Computed values

1. trigonal F6SnSr (P312): WC unit cell volume 140.5 Å³, number of formula units Z 1
2. tetragonal GeSeSnTe (P4/mmm): LDA unit cell volume 102.9 Å³, number of formula units Z 1
3. triclinic Ba4Se3Si2Te5 (P1): r2SCAN+rVV10 unit cell volume 479.5 Å³, number of formula units Z 1
4. Föppl-structure lithium peroxide: PBEsol unit cell volume (8 atoms) 63.97 Å³
5. orthorhombic HfMo2Si6 (C222): HSEsol unit cell volume 249.1 Å³, number of atoms in the cell 18
6. orthorhombic FeW (Cmmm): EAM (force field) unit cell volume 55.31 Å³, number of formula units Z 2
7. fluorite-type cobalt disilicide (Fm-3m): r2SCAN unit cell volume (12 atoms) 150.1 Å³
8. MgCuP (Pnma): r2SCAN unit cell volume (Z = 4) 176.0 Å³
9. rhombohedral Cu3Mg2Ni (R-3m): LDA unit cell volume (hexagonal axes) 236.0 Å³, number of atoms in the cell 18
10. orthorhombic O3PbV (Pnma): r2SCAN+U unit cell volume 236.8 Å³, number of atoms in the cell 20, volume per atom 11.84 Å³
11. FrK2TaPo4 (I-42m): r2SCAN+rVV10 unit cell volume (16 atoms) 702.2 Å³
12. rhombohedral CCr2Ni2 (R-3m): MACE-MPA-0 (machine-learned potential) unit cell volume (hexagonal axes, Z = 3) 154.9 Å³
13. tetragonal Al3Ir2Rh (P4/mmm): PBEsol unit cell volume 79.65 Å³, number of atoms in the cell 6, volume per atom 13.28 Å³
14. TaAgCo2 (P4/mmm): LDA unit cell volume (Z = 1) 52.54 Å³
15. hexagonal PbTi3 (P6_3/mmc): r2SCAN unit cell volume (Z = 2) 147.5 Å³
16. monoclinic As2Se5Si (C2/m): r2SCAN+rVV10 unit cell volume 812.5 Å³, number of formula units Z 4, volume per atom 25.39 Å³
17. tetragonal GaRhTa4 (I422): PBEsol unit cell volume (12 atoms) 199.4 Å³, volume per atom 16.62 Å³
18. tetragonal BiKLi2S4 (I-42m): PBEsol unit cell volume 383.4 Å³, number of atoms in the cell 16
19. trigonal CaN2Zn2 (P-3m1): r2SCAN+D3 unit cell volume 60.35 Å³, number of formula units Z 1, volume per atom 12.07 Å³
20. TlAgP2Se6 (P-31c): r2SCAN unit cell volume 523.4 Å³, number of atoms in the cell 20, volume per atom 26.17 Å³
21. LiTa3O8 (P21/c): r2SCAN unit cell volume (Z = 4) 549.0 Å³
22. PuS (Fm-3m): PBEsol unit cell volume (8 atoms) 166.6 Å³
23. Sr2CuFeO6 (Fm-3m): r2SCAN+U unit cell volume (40 atoms) 451.2 Å³
24. tetragonal Cl2Cu2Mg3O4 (I4/mmm): PET-OMAD-S (machine-learned potential) unit cell volume (22 atoms) 291.8 Å³